{"formula": "V₂RhC", "sg": "R-3m, No. 166", "xc": "DFT-r2SCAN", "shear modulus [GPa]": 113, "Young's modulus [GPa]": 296, "Poisson ratio": 0.31, "density [g/cm³]": 7.90, "hydrostatic bulk modulus [GPa]": 256, "universal anisotropy index": 1.3}
{"formula": "GaAlN2", "sg": "Pmc21", "xc": "DFT-r2SCAN", "lattice thermal conductivity in its best direction at 300 K by the Boltzmann equation in r2SCAN [W/(m K)]": 157.15, "rise in the lattice thermal conductivity in r2SCAN at 300 K with one isotope of each element [%]": 5.4}
{"formula": "Ti₃MoMn₄", "sg": "Fmmm, No. 69", "xc": "DFT-PBEsol", "density of states within about 0.4 eV of the Fermi level [states/eV per atom]": 0.819, "spin polarisation near the Fermi level [%]": -16.37, "largest spin moment on one atom [μB]": 0.347}
{"formula": "La3Cu2Ge3", "sg": "Cmcm", "xc": "DFT-r2SCAN", "net moment [μB/atom]": 0.00}
{"formula": "Li₂AuBi", "sg": "F-43m, No. 216", "xc": "DFT-r2SCAN", "states at the Fermi level per eV per atom of its element (Au 5d)": 0.031, "states at the Fermi level per eV per atom of its element (Bi 6s)": 0.029, "states at the Fermi level per eV per atom of its element (Bi 6p)": 0.19}
{"formula": "Sr₃Ca₁₂Al", "sg": "P4/mmm, No. 123", "xc": "DFT-r2SCAN", "states at the Fermi level per eV per atom of its element (Sr 4d)": 1.08, "states at the Fermi level per eV per atom of its element (Ca 3d)": 0.58, "states at the Fermi level per eV per atom of its element (Al 3p)": 0.59}
{"formula": "Y2RhPt", "sg": "Pmc21", "xc": "DFT-r2SCAN", "permittivity at 633 nm (ε1)": -0.29, "permittivity at 633 nm (ε2)": 19}
{"formula": "MnAlF₅(001)", "sg": "Cmcm, No. 63", "case": "terminated by half a plane of AlF, with 2 F beneath", "xc": "r²SCAN+U", "filled surface states above valence top [eV]": 0.11, "tensile surface stress averaged over directions [N/m]": 1.0}
{"formula": "Pnma SrRuO₃(010) deposited on F-43m GaAs(100)", "xc": "r²SCAN+rVV10 with HSE06 band edges", "remark": "this method failed a lab check: a barrier's change between two metals on one substrate", "electron barrier [eV]": 0.72, "hole barrier [eV]": 0.59}
{"formula": "AgInGeTe₄", "sg": "I-4, No. 82", "case": "substitutional Sb on the Ge site, in the growth limit that most favours this defect", "xc": "r²SCAN+rVV10 with HSE06 band edges", "remark": "further charges may be stable", "formation energy with Fermi level at valence band top (charge +1) [eV]": 0.25, "formation energy with Fermi level at valence band top (charge 0) [eV]": 0.99}
{"formula": "Y₇ScO₁₂", "sg": "C2/c, No. 15", "xc": "DFT-HSE06", "electronic permittivity": 3.56, "refractive index": 1.89, "birefringence": 0.003, "reflectance below the gap": 0.094, "electronic polarisability [Å³ per formula unit]": 31.9}
{"formula": "Ca4Ru2O9", "sg": "P21/c", "case": "(100) surface, ending in half a plane of Ca over O and CaO, from the bulk band edges", "xc": "DFT-HSE06", "surface electron affinity [eV]": 1.31}
{"formula": "Ag₂PdF₄", "sg": "P2₁/c, No. 14", "xc": "DFT-HSE06", "calculated band gap [eV]": 2.87}
{"formula": "Ti₆TaPd₉", "sg": "Fmmm, No. 69", "xc": "DFT-r2SCAN", "energy of formation [eV/atom]": -0.56}
{"formula": "C₈H₁₁Cl₂NPtSe", "sg": "P-1, No. 2", "xc": "r²SCAN+rVV10", "electron mass (along [01−1]) [m_e]": 1.6, "electron mass (along [011]) [m_e]": 2.5}
{"formula": "Li2Zn3O4", "sg": "I-43m", "xc": "DFT-r2SCAN", "density [g/cm³]": 4.73, "energy above competing phases [meV/atom]": 19, "cohesive energy [eV/atom]": 3.85}
{"formula": "ZnTiF₆", "sg": "R-3, No. 148", "case": "electrons", "xc": "r²SCAN+SOC", "remark": "The electrons are so heavy that they may hop rather than move in bands, which the calculation assumes", "Seebeck coefficient at 600 K (doping 1e+18 per cm³) [μV/K]": -901, "Seebeck coefficient at 600 K (doping 1e+19 per cm³) [μV/K]": -703, "Seebeck coefficient at 600 K (doping 1e+20 per cm³) [μV/K]": -504, "Seebeck coefficient at 600 K (doping 1e+21 per cm³) [μV/K]": -305}
{"formula": "BaSrZn2Ga2", "sg": "P-3m1", "xc": "DFT-r2SCAN", "mean Bader charge (Ba) [e]": 1.20, "mean Bader charge (Sr) [e]": 1.37, "mean Bader charge (Zn) [e]": -0.46, "mean Bader charge (Ga) [e]": -0.83}
{"formula": "Ca2MnIrO6", "sg": "C2/m", "xc": "r²SCAN+U", "field gradient Vzz (Ca) [×10²¹ V/m²]": -3.25, "field gradient's asymmetry (Ca)": 0.63, "quadrupole coupling size (Ca) [MHz]": 3.21, "highest NQR line (Ca) [MHz]": 0.659}
{"formula": "Ba₆ZrO₈", "sg": "Fm-3m, No. 225", "xc": "DFT-HSE06", "calculated smallest direct gap [eV]": 4.032, "shear modulus (Hill average) [GPa]": 42.18, "Young's modulus (Hill average) [GPa]": 107.7, "elastic constant C11 [GPa]": 136.0, "elastic constant C12 [GPa]": 52.25, "elastic constant C44 [GPa]": 42.39}
{"formula": "Tl₆TeO₆(11-20)", "sg": "R-3, No. 148", "case": "Tl-terminated, with O beneath", "xc": "DFT-r2SCAN", "surface energy [J/m2]": 0.19}
{"formula": "NdGeSi", "sg": "Imma, No. 74", "xc": "DFT-r2SCAN", "unscreened plasma energy of free electrons [eV]": 5.11, "least unscreened plasma energy over polarisations [eV]": 4.01, "lowest plasmon [eV]": 14.72, "plasmonic quality −ε1/ε2 at 633 nm": 0.36, "sunlight absorbed by an opaque piece [%]": 36, "daylight through a 10 nm film [%]": 24}
{"formula": "RaCdAs₂O₇", "sg": "P-1, No. 2", "xc": "DFT-r2SCAN", "mean Bader charge (Ra) [e]": 1.73, "mean Bader charge (Cd) [e]": 1.41, "mean Bader charge (As) [e]": 2.80, "mean Bader charge (O) [e]": -1.25}
{"formula": "Cs₂MnBr₄(001)", "sg": "Pnma, No. 62", "case": "Cs-terminated, with 2 Br beneath", "xc": "r²SCAN+U+rVV10", "moment within spheres of topmost atoms (Mn) [μB]": 4.39}